Simulation summary

With PET-OMAD-S (machine-learned potential), we obtain for GaIn₂PdIr₂ in I4mm, No. 107 a transverse acoustic velocity vT in polycrystalline form of 1.902 km/s and a Debye temperature (elastic) of 253.8 K.